Computed values

Q: What does optPBE-vdW give for Ti2ZnSn [P4/mmm]?
A: The D(E) averaged from about 0.4 eV below to about 0.4 eV above EF is 0.813 states/eV per atom.

Task: estimate the r2SCAN with HSE06's shift result for Al0.72Si0.28O1.64 glass (remark: a learned potential made the glass).
Answer: calculated optical gap E_opt from Tauc extrapolation 5.961 eV and refractive index (633 nm) 1.617

Q: What does r²SCAN give for Ni2ZrGe [P63/mmc]?
A: The enthalpy of formation is -0.64 eV atom⁻¹.

Q: What does r²SCAN give for Sr2CuAg3 [Fmmm]?
A: The mean Sr Bader volume is 20.4 Å³, the mean Cu Bader volume is 23.8 Å³ and the mean Ag Bader volume is 29.6 Å³.

Q: What does r²SCAN give for cubic dicalcium germanide?
A: The convex hull distance ΔE_hull is 0.0 meV/atom, the cohesive energy Ec is 3.41 eV atom⁻¹ and the density is 2.75 g cm⁻³.

Task: estimate the HSE06 result for KNa2InF6 [R3].
Answer: calculated band gap Eg 7.47 eV

Task: estimate the r²SCAN result for V5CuFe4 [P4/mmm] (remark: doubtful: it relaxed to a cell whose proportions differ from the given one's by over 8%).
Answer: D(E) averaged from about 0.2 eV below to about 0.2 eV above EF 0.760 states/eV per atom, near-EF spin polarization 0.94 %, Hill shear modulus 88.47 GPa, Young's modulus E in the Hill approximation 211.2 GPa, second-order elastic constant C11 216.5 GPa and second-order elastic constant C12 62.54 GPa

Task: estimate the r2SCAN+rVV10 shifted to the HSE06 gap result for La2AuGaSe5 [Cmc21].
Answer: na(589 nm) 3.67, n (E ∥ b, λ = 589 nm) 3.39 and refractive index for 589 nm light polarised parallel to the c-axis 3.49

Task: estimate the HSE06 result for Rb2Se3 (110) [Cmc21] (Rb-terminated, with Se and Se beneath, from the bulk band edges).
Answer: valence band maximum below the vacuum level 4.44 eV

Q: What does r2SCAN+rVV10 give for KAgTiTe3 [P21/m]?
A: The nearest-neighbour Ti–Te distance is 2.72 Å, the nearest-neighbour Ag–Te distance is 2.74 Å and the nearest-neighbour K–Te distance is 3.49 Å.

Task: estimate the r²SCAN result for Mg2Ge3O8 (110) [C2/m] (O-terminated, with O and Mg beneath).
Answer: E − E_VBM of occupied surface states 0.76 eV, unoccupied surface-state position below the conduction band edge 0.15 eV and azimuthally averaged tensile surface stress 1.4 N/m

Q: What does HSE06 give for Co3PdN [Pm-3m]?
A: The calculated band gap Eg is 0.00 eV.